DFT results

Q: What does HSE06 give for double perovskite Ba<sub>2</sub>YSbO<sub>6</sub>?
A: The unit cell volume is 595.8 Å³ and the number of formula units Z is 4.

Task: estimate the PET-MAD-S 1.6 (machine-learned potential) result for rock-salt SnS in No. 225.
Answer: unit cell volume 198.0 Å³ and number of formula units Z 4

Task: estimate the r2SCAN result for CsCl-type CsAu in No. 221.
Answer: unit cell volume 78.45 Å³ and number of formula units Z 1

Task: estimate the PBEsol result for BeHg<sub>2</sub>S<sub>3</sub> in No. 36.
Answer: unit cell volume (24 atoms) 498.9 Å³ and volume per atom 20.79 Å³

Task: estimate the r2SCAN result for NiGa15Si16O48 in P31m.
Answer: unit cell volume 913.6 Å³, number of formula units Z 1 and volume per atom 11.42 Å³

Q: What does BLYP give for GaAsO<sub>4</sub> in No. 82?
A: The unit cell volume is 206.7 Å³ and the number of atoms in the cell is 12.

Task: estimate the MACE-MPA-0 (machine-learned potential) result for Sc<sub>2</sub>GeO<sub>5</sub> in No. 15.
Answer: unit cell volume (96 atoms) 1251 Å³

Task: estimate the r2SCAN+rVV10 result for Cs2AlBrF4 in P4/mmm.
Answer: unit cell volume (Z = 1) 157.0 Å³

Task: estimate the r2SCAN result for PbPtTeO<sub>6</sub> in No. 163.
Answer: unit cell volume 259.2 Å³, number of formula units Z 2 and volume per atom 14.40 Å³

Q: What does PET-OMat-S (machine-learned potential) give for TiMoN in No. 43?
A: The unit cell volume (24 atoms) is 297.0 Å³.

Q: What does PBEsol give for Ba<sub>3</sub>PbF<sub>8</sub> in No. 221 (remark: doubtful)?
A: The unit cell volume is 223.7 Å³ and the number of formula units Z is 1.

Q: What does r2SCAN give for Y<sub>4</sub>GaSn in No. 15?
A: The unit cell volume is 685.4 Å³, the number of atoms in the cell is 24 and the volume per atom is 28.56 Å³.

Q: What does r2SCAN give for Cu<sub>2</sub>SiTe<sub>2</sub>Se in No. 36?
A: The unit cell volume (24 atoms) is 579.6 Å³.

Task: estimate the PET-OMat-S (machine-learned potential) result for MnRu<sub>5</sub>Co<sub>6</sub> in No. 65.
Answer: unit cell volume 288.8 Å³ and number of formula units Z 2

Q: What does PBEsol give for Au<sub>2</sub>Cu<sub>3</sub> in No. 166?
A: The unit cell volume (hexagonal axes, Z = 3) is 218.7 Å³.

Task: estimate the PBE+D3 result for β-HgS in F-43m.
Answer: unit cell volume 207.1 Å³ and number of formula units Z 4

Task: estimate the PET-OMAD-S+D3(BJ) (machine-learned potential) result for Cu<sub>3</sub>TaSe<sub>2</sub>S<sub>2</sub> in No. 35.
Answer: unit cell volume (Z = 2) 314.1 Å³

Q: What does HSE06 give for BiNbO4 in I41/a?
A: The unit cell volume (24 atoms) is 320.4 Å³.

Q: What does PBE+D3(BJ) give for MoCrO<sub>5</sub>S in No. 6?
A: The unit cell volume is 137.2 Å³, the number of formula units Z is 1 and the volume per atom is 17.15 Å³.

Task: estimate the r2SCAN+D4 result for CuInSe2 in I-42m.
Answer: unit cell volume 414.1 Å³ and number of formula units Z 4

Q: What does r2SCAN give for Nb<sub>2</sub>Au in No. 129?
A: The unit cell volume (Z = 2) is 106.9 Å³.

Task: estimate the r2SCANh result for RbOCN in No. 46.
Answer: unit cell volume 289.8 Å³ and number of formula units Z 4

Task: estimate the r2SCAN+rVV10 result for CaTlSCl in R3m.
Answer: unit cell volume (hexagonal axes, 12 atoms) 330.4 Å³ and volume per atom 27.54 Å³

Task: estimate the r2SCAN result for BaLaGe3 in I-42d.
Answer: unit cell volume (40 atoms) 1163 Å³